First-principles data

crystal, symmetry, functional, index of refraction at 589 nm for light polarized perpendicular to the c-axis, RI at 589 nm (along c)
Ba3Ta2S8, "R-3m, no. 166", r2SCAN+rVV10 shifted to the HSE06 gap, 2.54, 2.51